Computed values

Task: estimate the r²SCAN+rVV10 shifted to the HSE06 gap result for monoclinic PbIn2I2Br2 [C2/m].
Answer: RI (long-wavelength limit) 2.52, electronic dielectric constant 6.34, index of refraction n for 589 nm light 2.90, long-wavelength birefringence 0.280, Δn(589 nm) 0.489 and direct absorption onset at α = 1 μm⁻¹ 2.10 eV

Q: What does r²SCAN+rVV10 shifted to the HSE06 gap give for orthorhombic Sr3GeS4 [Pmmm]?
A: The RI (long-wavelength limit) is 2.54, the electronic dielectric constant is 6.43, the index of refraction n for 589 nm light is 2.95, the long-wavelength birefringence is 0.298, the Δn(589 nm) is 0.946 and the direct absorption onset at α = 1 μm⁻¹ is 2.35 eV.

Q: What does r²SCAN shifted to the HSE06 gap give for LiMgRhO4 [Imma]?
A: The RI (long-wavelength limit) is 2.47, the electronic dielectric constant is 6.12, the index of refraction n for 589 nm light is 2.92, the long-wavelength birefringence is 0.601, the Δn(589 nm) is 1.050 and the direct absorption onset at α = 1 μm⁻¹ is 2.07 eV.

Task: estimate the r²SCAN+rVV10 shifted to the HSE06 gap result for triclinic C7H14NNaO9P2 [P-1].
Answer: RI (long-wavelength limit) 1.64, electronic dielectric constant 2.71, index of refraction n for 589 nm light 1.67, long-wavelength birefringence 0.145, Δn(589 nm) 0.164 and Abbe number V_d 36

Task: estimate the r²SCAN+rVV10 shifted to the HSE06 gap result for TiSnF6 [P2/c].
Answer: RI (long-wavelength limit) 1.69, electronic dielectric constant 2.84, index of refraction n for 589 nm light 1.72, long-wavelength birefringence 0.050, Δn(589 nm) 0.050 and Abbe number V_d 28

Q: What does r²SCAN shifted to the HSE06 gap with spin–orbit coupling give for tetragonal Th2N2Te [I4/mmm]?
A: The RI (long-wavelength limit) is 2.87, the electronic dielectric constant is 8.23, the index of refraction n for 589 nm light is 3.18, the long-wavelength birefringence is 0.176, the Δn(589 nm) is 0.325 and the direct absorption onset at α = 1 μm⁻¹ is 2.29 eV.

Q: What does r²SCAN+rVV10 shifted to the HSE06 gap give for monoclinic BiSbTe3 [P2_1/m]?
A: The RI (long-wavelength limit) is 4.78, the electronic dielectric constant is 22.9, the index of refraction n for 589 nm light is 5.59, the long-wavelength birefringence is 0.530, the Δn(589 nm) is 1.197 and the direct absorption onset at α = 1 μm⁻¹ is 1.03 eV.

Task: estimate the r²SCAN shifted to the HSE06 gap result for monoclinic Ag2Se2O7 [C2/m].
Answer: RI (long-wavelength limit) 1.98, electronic dielectric constant 3.94, index of refraction n for 589 nm light 2.10, long-wavelength birefringence 0.095, Δn(589 nm) 0.146 and direct absorption onset at α = 1 μm⁻¹ 2.66 eV

Task: estimate the r²SCAN shifted to the HSE06 gap result for tetragonal strontium yttrium copper oxide SrYCu2O5 [P4/mmm].
Answer: RI (long-wavelength limit) 2.95, electronic dielectric constant 8.71, index of refraction n for 589 nm light 5.03, long-wavelength birefringence 0.052, Δn(589 nm) 1.832 and direct absorption onset at α = 1 μm⁻¹ 1.73 eV

Task: estimate the r²SCAN shifted to the HSE06 gap result for spinel Sn3N4 [Fd-3m].
Answer: RI (long-wavelength limit) 2.54, electronic dielectric constant 6.44, index of refraction n for 589 nm light 2.75, direct absorption onset at α = 1 μm⁻¹ 2.26 eV, theoretical absorption edge offset above E_g 0.62 eV and direct absorption onset at α = 10 μm⁻¹ 3.25 eV

Q: What does r²SCAN+rVV10 shifted to the HSE06 gap give for N2SeS2O2 [C2/c]?
A: The RI (long-wavelength limit) is 2.20, the electronic dielectric constant is 4.83, the index of refraction n for 589 nm light is 2.58, the long-wavelength birefringence is 1.081, the Δn(589 nm) is 1.765 and the direct absorption onset at α = 1 μm⁻¹ is 2.35 eV.

Q: What does r²SCAN+rVV10 shifted to the HSE06 gap give for monoclinic C8H5NO5 [P2_1/c]?
A: The RI (long-wavelength limit) is 1.89, the electronic dielectric constant is 3.59, the index of refraction n for 589 nm light is 2.02, the long-wavelength birefringence is 0.565, the Δn(589 nm) is 0.750 and the Abbe number V_d is 7.2.

Task: estimate the r²SCAN+U shifted to the HSE06 gap result for monoclinic potassium iron molybdenum oxide KFeMo2O8 [C2/c].
Answer: RI (long-wavelength limit) 1.92, electronic dielectric constant 3.70, index of refraction n for 589 nm light 1.98, long-wavelength birefringence 0.014, Δn(589 nm) 0.010 and Abbe number V_d 21

Q: What does r²SCAN+rVV10 shifted to the HSE06 gap give for monoclinic C5H13ClN2O2 [P2_1]?
A: The RI (long-wavelength limit) is 1.61, the electronic dielectric constant is 2.59, the index of refraction n for 589 nm light is 1.62, the long-wavelength birefringence is 0.072, the Δn(589 nm) is 0.078 and the Abbe number V_d is 60.

Task: estimate the r²SCAN+rVV10 shifted to the HSE06 gap result for RbNpI4 [P-1].
Answer: RI (long-wavelength limit) 1.91, electronic dielectric constant 3.66, index of refraction n for 589 nm light 1.99, long-wavelength birefringence 0.100, Δn(589 nm) 0.154 and Abbe number V_d 12

Q: What does r²SCAN+U+rVV10 shifted to the HSE06 gap give for monoclinic neptunium titanium chloride NpTiCl6 [C2/m]?
A: The RI (long-wavelength limit) is 1.97, the electronic dielectric constant is 3.89, the index of refraction n for 589 nm light is 2.34, the long-wavelength birefringence is 0.270, the Δn(589 nm) is 0.897 and the direct absorption onset at α = 1 μm⁻¹ is 2.17 eV.

Task: estimate the r²SCAN+rVV10 shifted to the HSE06 gap result for triclinic C18H12N6NiS4 [P-1].
Answer: RI (long-wavelength limit) 2.01, electronic dielectric constant 4.04, index of refraction n for 589 nm light 2.50, long-wavelength birefringence 0.405, Δn(589 nm) 1.055 and direct absorption onset at α = 1 μm⁻¹ 2.12 eV

Task: estimate the r²SCAN+U shifted to the HSE06 gap result for triclinic titanium oxide Ti5O9 [P1].
Answer: RI (long-wavelength limit) 2.68, electronic dielectric constant 7.16, index of refraction n for 589 nm light 2.26, long-wavelength birefringence 0.336, Δn(589 nm) 0.250 and direct absorption onset at α = 1 μm⁻¹ 1.22 eV

Q: What does r²SCAN shifted to the HSE06 gap give for orthorhombic CoSbS3 [Pnma]?
A: The RI (long-wavelength limit) is 3.64, the electronic dielectric constant is 13.2, the index of refraction n for 589 nm light is 5.06, the long-wavelength birefringence is 0.170, the Δn(589 nm) is 0.597 and the direct absorption onset at α = 1 μm⁻¹ is 1.81 eV.

Task: estimate the r²SCAN+rVV10 shifted to the HSE06 gap result for C2H8Br2Si2 [Pbca].
Answer: RI (long-wavelength limit) 1.72, electronic dielectric constant 2.97, index of refraction n for 589 nm light 1.75, long-wavelength birefringence 0.135, Δn(589 nm) 0.146 and Abbe number V_d 40

Task: estimate the r²SCAN shifted to the HSE06 gap result for CsK3Sb2O5 [Cm].
Answer: RI (long-wavelength limit) 1.78, electronic dielectric constant 3.17, index of refraction n for 589 nm light 1.83, long-wavelength birefringence 0.070, Δn(589 nm) 0.083 and Abbe number V_d 20

Q: What does r²SCAN+U shifted to the HSE06 gap give for CaMg14NiO16 [Pmmm]?
A: The RI (long-wavelength limit) is 1.72, the electronic dielectric constant is 2.95, the index of refraction n for 589 nm light is 1.73, the long-wavelength birefringence is 0.015, the Δn(589 nm) is 0.017 and the Abbe number V_d is 61.

Q: What does r²SCAN shifted to the HSE06 gap give for monoclinic calcium gallium fluoride CaGaF5 [C2/c]?
A: The RI (long-wavelength limit) is 1.41, the electronic dielectric constant is 1.99, the index of refraction n for 589 nm light is 1.42, the long-wavelength birefringence is 0.007, the Δn(589 nm) is 0.007 and the Abbe number V_d is 100.

Task: estimate the r²SCAN+rVV10 shifted to the HSE06 gap result for monoclinic AgC4O2Br2 [P2_1/c].
Answer: RI (long-wavelength limit) 1.95, electronic dielectric constant 3.81, index of refraction n for 589 nm light 2.01, long-wavelength birefringence 0.157, Δn(589 nm) 0.178 and Abbe number V_d 22

Task: estimate the r²SCAN+rVV10 shifted to the HSE06 gap result for tetragonal rubidium tin chloride Rb4Sn3Cl10 [I4/mmm].
Answer: RI (long-wavelength limit) 2.08, electronic dielectric constant 4.34, index of refraction n for 589 nm light 2.33, long-wavelength birefringence 0.166, Δn(589 nm) 0.116 and direct absorption onset at α = 1 μm⁻¹ 1.49 eV

Task: estimate the r²SCAN shifted to the HSE06 gap result for triclinic sodium uranium molybdenum oxide Na6U2Mo4O21 [P-1].
Answer: RI (long-wavelength limit) 1.93, electronic dielectric constant 3.73, index of refraction n for 589 nm light 1.98, long-wavelength birefringence 0.055, Δn(589 nm) 0.070 and Abbe number V_d 26

Q: What does r²SCAN+U+rVV10 shifted to the HSE06 gap give for Ti2IBr3 [Pmn21]?
A: The RI (long-wavelength limit) is 2.02, the electronic dielectric constant is 4.09, the index of refraction n for 589 nm light is 2.11, the long-wavelength birefringence is 0.102, the Δn(589 nm) is 0.168 and the direct absorption onset at α = 1 μm⁻¹ is 2.68 eV.

Task: estimate the r²SCAN shifted to the HSE06 gap result for rhombohedral actinium neptunium oxide Ac6NpO12 [R-3].
Answer: RI (long-wavelength limit) 1.97, electronic dielectric constant 3.89, index of refraction n for 589 nm light 2.01, long-wavelength birefringence 0.032, Δn(589 nm) 0.035 and Abbe number V_d 32

Q: What does r²SCAN+U+rVV10 shifted to the HSE06 gap give for hexagonal francium nickel bromide FrNiBr3 [P6_3/mmc]?
A: The RI (long-wavelength limit) is 1.90, the electronic dielectric constant is 3.61, the index of refraction n for 589 nm light is 1.95, the long-wavelength birefringence is 0.030, the Δn(589 nm) is 0.035 and the Abbe number V_d is 24.

Task: estimate the r²SCAN+rVV10 shifted to the HSE06 gap result for monoclinic C12H11N3 [P2_1].
Answer: RI (long-wavelength limit) 1.93, electronic dielectric constant 3.73, index of refraction n for 589 nm light 2.08, long-wavelength birefringence 0.175, Δn(589 nm) 0.298 and Abbe number V_d 6.4

Task: estimate the r²SCAN shifted to the HSE06 gap result for orthorhombic ordered K2ZnSn0.5Si0.5 [Amm2].
Answer: RI (long-wavelength limit) 3.01, electronic dielectric constant 9.05, index of refraction n for 589 nm light 4.42, long-wavelength birefringence 0.585, Δn(589 nm) 1.712 and direct absorption onset at α = 1 μm⁻¹ 1.07 eV

Task: estimate the r²SCAN+rVV10 shifted to the HSE06 gap result for monoclinic Sr3SbAs [P2_1/c].
Answer: RI (long-wavelength limit) 2.90, electronic dielectric constant 8.41, index of refraction n for 589 nm light 3.87, long-wavelength birefringence 0.047, Δn(589 nm) 0.276 and direct absorption onset at α = 1 μm⁻¹ 1.39 eV